Computed values

| formula | space group | method | heat of formation [eV/atom] |
|---|---|---|---|
| CaInAsSe | R3m | SevenNet-0 (machine-learned potential) | -0.92 |